Calculated properties

r²SCAN predicts that Ti6O2N (P-31m, trigonal) has a shear modulus of 102 GPa and a Young's modulus of 263 GPa.
r²SCAN+rVV10 predicts that Mg3In2Se6 (R3) has a shear modulus of 15.3 GPa, a Young's modulus of 40.1 GPa, a Poisson ratio of 0.31, a density of 4.23 g/cm³, a hydrostatic bulk modulus of 34.7 GPa and a universal anisotropy index of 0.17.
r²SCAN predicts that Hf2NiCu3Al2 (P3m1, trigonal) has a shear modulus of 84.5 GPa, a Young's modulus of 214 GPa, a Poisson ratio of 0.27, a density of 9.29 g/cm³, a hydrostatic bulk modulus of 152 GPa and a universal anisotropy index of 0.10.
r²SCAN+U predicts that MnGa7Mo8O32 (Fmm2, orthorhombic) has a shear modulus of 98 GPa and a Young's modulus of 256 GPa.
r²SCAN predicts that CmCl3 (P6_3/m, hexagonal) has a shear modulus of 20.2 GPa, a Young's modulus of 51.9 GPa, a Poisson ratio of 0.28, a density of 5.83 g/cm³, a hydrostatic bulk modulus of 37.4 GPa and a universal anisotropy index of 1.1.
r²SCAN predicts that Ti5MoN6 (C2/m, monoclinic) has a shear modulus of 181 GPa and a Young's modulus of 454 GPa.
r²SCAN predicts that ordered LaPd2Ga0.5Al0.5 (P-3m1, trigonal) has a shear modulus of 31.8 GPa, a Young's modulus of 85.5 GPa, a Poisson ratio of 0.34, a density of 8.02 g/cm³, a hydrostatic bulk modulus of 88.9 GPa and a universal anisotropy index of 0.25.
r²SCAN gives ordered Mg0.25Cd0.25Zn0.5Te (I-4, tetragonal) a shear modulus of 18 GPa and a Young's modulus of 48 GPa.
r²SCAN gives La3Pd4Ge2 (C2/m, monoclinic) a shear modulus of 19.4 GPa, a Young's modulus of 54.1 GPa, a Poisson ratio of 0.40, a density of 7.95 g/cm³, a hydrostatic bulk modulus of 84.9 GPa and a universal anisotropy index of 1.0.
r²SCAN gives NaCa2LaFe2O6(TeO3) (P2_1, monoclinic) a shear modulus of 27 GPa and a Young's modulus of 68 GPa.
r²SCAN predicts that AgInS2 (R-3m, rhombohedral) has a shear modulus of 20.9 GPa, a Young's modulus of 57.5 GPa, a Poisson ratio of 0.37, a density of 5.97 g/cm³, a hydrostatic bulk modulus of 76.0 GPa and a universal anisotropy index of 2.2. In the lab, AgInS2 (chalcopyrite, I-42d) shows a density of 5 g/cm³ (low-temperature form) and a bulk modulus of 54.1 GPa.
r²SCAN+U predicts that LiSrNiF6 (P-31c, trigonal) has a shear modulus of 26.5 GPa, a Young's modulus of 69.7 GPa, a Poisson ratio of 0.31, a density of 3.72 g/cm³, a hydrostatic bulk modulus of 62.7 GPa and a universal anisotropy index of 2.1.